Electrons in Cd₂HgSeS₂ (Cmc2₁) was studied in HSE06 with spin–orbit coupling, where its Seebeck coefficient at 900 K and a carrier concentration of 1e+18 cm⁻³ equals -375 μV/K, its Seebeck coefficient at 900 K and a carrier concentration of 1e+19 cm⁻³ equals -190 μV/K and its Seebeck coefficient at 900 K and a carrier concentration of 1e+20 cm⁻³ equals -66 μV/K.

Holes in GaInZnTe₂Se₂ (P1) was studied in r²SCAN with spin–orbit coupling, where its Seebeck coefficient at 900 K and a carrier concentration of 1e+18 cm⁻³ equals 677 μV/K, its Seebeck coefficient at 900 K and a carrier concentration of 1e+19 cm⁻³ equals 480 μV/K, its Seebeck coefficient at 900 K and a carrier concentration of 1e+20 cm⁻³ equals 290 μV/K and its Seebeck coefficient at 900 K and a carrier concentration of 1e+21 cm⁻³ equals 131 μV/K.

Within r2SCAN, cobalt monophosphide (Pnma) is found to have a ρ of 6.60 g cm⁻³, a decomposition energy (negative if stable) of -18 meV atom⁻¹, a crystal binding energy relative to isolated atoms of 4.56 eV per atom and a density of states at the Fermi energy of 0.31 per eV per atom. Measurements on CoP (Pnma) find a density of 6.402 g/cm³ (x-ray).

Within r²SCAN with HSE06 band edges, N vacancy in Li5La5Si4N12 (P-4b2) (site 8i at 0.03 0.33 0.81) is found to have a ZPL of the conduction-band-to-defect transition (initial charge state +2) of 2.19 eV, a Franck-Condon shift d_FC for capture of an electron by a center of charge +2 of 0.80 eV, a mean phonon energy ħω for electron capture at q = +2 of 60 meV, a lower-bound estimate of the Huang–Rhys parameter S for electron trapping in charge state +2 of 13.2, a configuration-coordinate crossing-point barrier for electron capture by the +2 charge state of 0.61 eV and an emission peak energy for radiative electron capture in charge state +2 of 1.40 eV.

Within optB88-vdW, CdZn₂Te₃ (Cmc2₁) (remark: doubtful: it includes the strain energy of another functional's geometry) is found to have a heat of formation of -0.4 eV per atom.

Within LDA, Ca5Mg (P4/mmm) is found to have a DOS near E_F (about ±0.2 eV) of 1.242 states/eV per atom.

Within r2SCAN, Ti₃Zr₂ScN₆ (C2/m) is found to have a hyperbolic spectral bandwidth Δ(ħω) of 0.00 eV and a mean imaginary dielectric constant ε₂ due to interband transitions at wavelengths of 800 to 2500 nm of 18.

Within r2SCAN, Pd₅Te₂ (C2/c) is found to have a n(Pd 4d) per atom summed over filled states of 9.3, a DOS-weighted average of E − E_F over occupied Pd 4d states of -2.74 eV, a n(Te 5s) per atom summed over filled states of 1.7, a DOS-weighted average of E − E_F over occupied Te 5s states of -12.40 eV, a n(Te 5p) per atom summed over filled states of 3.9 and a DOS-weighted average of E − E_F over occupied Te 5p states of -4.74 eV.